Crystal	Space group	Functional	Density [g/cc]	Formation energy with respect to competing phases [meV/atom]	Energy of cohesion [eV/atom]	measured
BaSe3	P-421m	r2SCAN+rVV10	5.51	-43	3.85	density = 5.52 g/cm³ (BaS3 type, X-ray powder diffraction)
ScTeSe	P-1	r2SCAN	5.31	107	4.33	-